Simulation summary

ZnAu<sub>5</sub> (001) in C2/m by r2SCAN meta-GGA → surface energy 0.80 J/m2
InPt<sub>11</sub>Ba<sub>4</sub> (0001) in R-3m by r2SCAN meta-GGA → surface energy 0.76 J/m2
MnBiCa<sub>2</sub>Se<sub>4</sub> (102) in P4/mmm by r²SCAN+rVV10 → surface energy 0.55 J/m2
AlSr<sub>2</sub>GeP (100) in P2<sub>1</sub>/m, terminated by SrP over Sr by r²SCAN+rVV10 → surface energy 0.50 J/m2
Zn<sub>3</sub>Zr (10-10) in P6<sub>3</sub>/mmc by r2SCAN meta-GGA → surface energy 1.31 J/m2
Ga<sub>2</sub>Cu<sub>2</sub>Ba (103) in I4/mmm by r2SCAN meta-GGA → surface energy 0.62 J/m2
Cd<sub>2</sub>Na<sub>13</sub> (100) in P-1 by r²SCAN+rVV10 → surface energy 0.30 J/m2
CrZrSi (210) in Pnma by r2SCAN meta-GGA → surface energy 1.89 J/m2
GaPtZr (10-10) in P-62c, terminated by Zr over Zr and 2 Pt by r2SCAN meta-GGA → surface energy 2.11 J/m2
Fe3Rh in P4/mmm, (210) surface by r2SCAN meta-GGA → surface energy 2.65 J/m2
In<sub>4</sub>CuPt (001) in P4/mmm, terminated by half a plane of Cu over 2 In by r2SCAN meta-GGA → surface energy 1.02 J/m2
Cd<sub>3</sub>MgSTe<sub>3</sub> (11-20) in R3m, 11.2 Å thick layer by HSE06 hybrid DFT → surface energy 0.24 J/m2
GaSr<sub>4</sub>ON<sub>3</sub> (010) in Pbca by r2SCAN meta-GGA → surface energy 0.61 J/m2
Ti4GaC2 in P63/mmc, (0001) surface by r²SCAN+rVV10 → surface energy 2.28 J/m2
Sn<sub>2</sub>InON<sub>3</sub> (0001) in R-3m by r2SCAN meta-GGA (remark: may be polar) → surface energy 1.64 J/m2
cubic Laves phase lanthanum dialuminide (211) by r2SCAN meta-GGA → surface energy 1.17 J/m2